DFT results

La₆Ni₄RuAl₃Sn in P-6m2; DFT-r2SCAN; plasma frequency 2.15 eV; rms Fermi velocity 2.13 ×10⁵ m/s; resistivity times mean free path 25.3 ×10⁻¹⁶ Ω m²; lowest plasma frequency 1.66 eV; highest plasma frequency 2.89 eV; resistivity times mean free path along best axis 14.3 ×10⁻¹⁶ Ω m²
CaMg₁₄Bi in Amm2; DFT-r2SCAN; plasma frequency 4.24 eV; rms Fermi velocity 6.44 ×10⁵ m/s; resistivity times mean free path 19.0 ×10⁻¹⁶ Ω m²; lowest plasma frequency 3.78 eV; highest plasma frequency 4.48 eV; resistivity times mean free path along best axis 17.2 ×10⁻¹⁶ Ω m²
Sc3Ge5 in Fdd2; DFT-r2SCAN; plasma frequency 2.84 eV; rms Fermi velocity 4.14 ×10⁵ m/s; resistivity times mean free path 26.9 ×10⁻¹⁶ Ω m²; lowest plasma frequency 2.13 eV; highest plasma frequency 3.47 eV; resistivity times mean free path along best axis 19.6 ×10⁻¹⁶ Ω m²
TaV2Se2S4 in P3m1; r2SCAN+rVV10; plasma frequency 1.47 eV; rms Fermi velocity 2.87 ×10⁵ m/s; resistivity times mean free path 68.4 ×10⁻¹⁶ Ω m²; lowest plasma frequency 0.18 eV; highest plasma frequency 1.79 eV; resistivity times mean free path along best axis 45.8 ×10⁻¹⁶ Ω m²
Mg₆In₂Sn in P4₂/mnm; DFT-r2SCAN; plasma frequency 6.15 eV; rms Fermi velocity 9.03 ×10⁵ m/s; resistivity times mean free path 12.5 ×10⁻¹⁶ Ω m²; lowest plasma frequency 6.05 eV; highest plasma frequency 6.33 eV; resistivity times mean free path along best axis 11.7 ×10⁻¹⁶ Ω m²
Sc₅SiSe₅ in C2/m; DFT-r2SCAN; plasma frequency 2.72 eV; rms Fermi velocity 5.23 ×10⁵ m/s; resistivity times mean free path 35.7 ×10⁻¹⁶ Ω m²; lowest plasma frequency 2.44 eV; highest plasma frequency 3.12 eV; resistivity times mean free path along best axis 28.0 ×10⁻¹⁶ Ω m²
Rb₂YPaSe₄ in P2/m; r2SCAN+rVV10; plasma frequency 0.71 eV; rms Fermi velocity 1.14 ×10⁵ m/s; resistivity times mean free path 160 ×10⁻¹⁶ Ω m²; lowest plasma frequency 0.62 eV; highest plasma frequency 0.78 eV; resistivity times mean free path along best axis 130 ×10⁻¹⁶ Ω m²
Au2CuAl in Fm-3m; DFT-r2SCAN; plasma frequency 9.00 eV; rms Fermi velocity 13.8 ×10⁵ m/s; resistivity times mean free path 8.41 ×10⁻¹⁶ Ω m²
CaZn2Ge2 in P4/nmm; DFT-r2SCAN; plasma frequency 5.28 eV; rms Fermi velocity 10.7 ×10⁵ m/s; resistivity times mean free path 21.2 ×10⁻¹⁶ Ω m²; lowest plasma frequency 1.55 eV; highest plasma frequency 6.37 eV; resistivity times mean free path along best axis 15.0 ×10⁻¹⁶ Ω m²
LaCoRu in Imma; DFT-r2SCAN; plasma frequency 3.31 eV; rms Fermi velocity 3.51 ×10⁵ m/s; resistivity times mean free path 17.1 ×10⁻¹⁶ Ω m²; lowest plasma frequency 2.68 eV; highest plasma frequency 3.67 eV; resistivity times mean free path along best axis 14.2 ×10⁻¹⁶ Ω m²
Sr₂LaPd in Cmcm; DFT-r2SCAN; plasma frequency 2.00 eV; rms Fermi velocity 2.75 ×10⁵ m/s; lowest plasma frequency 1.94 eV; highest plasma frequency 2.10 eV; resistivity times mean free path along best axis 31.5 ×10⁻¹⁶ Ω m²
NbV₂Mo₆ in P-1; DFT-r2SCAN; plasma frequency 6.69 eV; rms Fermi velocity 7.00 ×10⁵ m/s; resistivity times mean free path 8.18 ×10⁻¹⁶ Ω m²; lowest plasma frequency 6.15 eV; highest plasma frequency 7.31 eV; resistivity times mean free path along best axis 6.95 ×10⁻¹⁶ Ω m²
La₂Pd₃Al₄Si in P-4m2; DFT-r2SCAN; plasma frequency 3.93 eV; rms Fermi velocity 4.41 ×10⁵ m/s; resistivity times mean free path 15.4 ×10⁻¹⁶ Ω m²; lowest plasma frequency 2.08 eV; highest plasma frequency 4.58 eV; resistivity times mean free path along best axis 11.6 ×10⁻¹⁶ Ω m²
Ba₃Zn₈Ga₃ in C2/m; DFT-r2SCAN; plasma frequency 3.26 eV; rms Fermi velocity 4.81 ×10⁵ m/s; resistivity times mean free path 24.6 ×10⁻¹⁶ Ω m²; lowest plasma frequency 2.38 eV; highest plasma frequency 4.06 eV; resistivity times mean free path along best axis 15.9 ×10⁻¹⁶ Ω m²
YScZr₂Sb₂ in I4mm; DFT-r2SCAN; plasma frequency 3.24 eV; rms Fermi velocity 3.20 ×10⁵ m/s; resistivity times mean free path 17.2 ×10⁻¹⁶ Ω m²; lowest plasma frequency 2.59 eV; highest plasma frequency 3.52 eV; resistivity times mean free path along best axis 14.7 ×10⁻¹⁶ Ω m²
Y₃SeO₇ in C222₁; DFT-r2SCAN; plasma frequency 1.43 eV; rms Fermi velocity 2.64 ×10⁵ m/s; resistivity times mean free path 67.0 ×10⁻¹⁶ Ω m²; lowest plasma frequency 0.67 eV; highest plasma frequency 2.24 eV; resistivity times mean free path along best axis 28.4 ×10⁻¹⁶ Ω m²
ZrTiRh in P4/nmm; DFT-r2SCAN; plasma frequency 3.45 eV; rms Fermi velocity 3.68 ×10⁵ m/s; resistivity times mean free path 16.6 ×10⁻¹⁶ Ω m²; lowest plasma frequency 2.55 eV; highest plasma frequency 3.82 eV; resistivity times mean free path along best axis 13.6 ×10⁻¹⁶ Ω m²
Y4Se3S in Cmmm; DFT-r2SCAN; plasma frequency 3.71 eV; rms Fermi velocity 5.72 ×10⁵ m/s; resistivity times mean free path 22.3 ×10⁻¹⁶ Ω m²; lowest plasma frequency 2.96 eV; highest plasma frequency 4.51 eV; resistivity times mean free path along best axis 16.1 ×10⁻¹⁶ Ω m²
V₂FeB₂ in P4/mbm; DFT-r2SCAN; plasma frequency 2.89 eV; rms Fermi velocity 2.75 ×10⁵ m/s; resistivity times mean free path 17.6 ×10⁻¹⁶ Ω m²; lowest plasma frequency 2.79 eV; highest plasma frequency 3.08 eV; resistivity times mean free path along best axis 15.2 ×10⁻¹⁶ Ω m²
TiCoPdZn in P4mm; DFT-r2SCAN; plasma frequency 4.33 eV; rms Fermi velocity 4.96 ×10⁵ m/s; resistivity times mean free path 13.5 ×10⁻¹⁶ Ω m²; lowest plasma frequency 3.49 eV; highest plasma frequency 4.69 eV; resistivity times mean free path along best axis 12.1 ×10⁻¹⁶ Ω m²
Ca₄Ir₂Zn₃ in C2/m; DFT-r2SCAN; plasma frequency 3.23 eV; rms Fermi velocity 4.52 ×10⁵ m/s; resistivity times mean free path 22.6 ×10⁻¹⁶ Ω m²; lowest plasma frequency 2.58 eV; highest plasma frequency 3.76 eV; resistivity times mean free path along best axis 17.8 ×10⁻¹⁶ Ω m²
YCo₂GaC in Cmcm; DFT-r2SCAN; plasma frequency 2.83 eV; rms Fermi velocity 2.81 ×10⁵ m/s; resistivity times mean free path 18.7 ×10⁻¹⁶ Ω m²; lowest plasma frequency 2.36 eV; highest plasma frequency 3.09 eV; resistivity times mean free path along best axis 15.1 ×10⁻¹⁶ Ω m²
VMnGa₂ in P4/mmm; DFT-r2SCAN; plasma frequency 3.35 eV; rms Fermi velocity 4.10 ×10⁵ m/s; resistivity times mean free path 18.8 ×10⁻¹⁶ Ω m²; lowest plasma frequency 2.41 eV; highest plasma frequency 3.73 eV; resistivity times mean free path along best axis 14.9 ×10⁻¹⁶ Ω m²
Pd6PtAu in C2/m; DFT-r2SCAN; plasma frequency 4.72 eV; rms Fermi velocity 3.26 ×10⁵ m/s; resistivity times mean free path 9.57 ×10⁻¹⁶ Ω m²; lowest plasma frequency 4.59 eV; highest plasma frequency 4.85 eV; resistivity times mean free path along best axis 9.20 ×10⁻¹⁶ Ω m²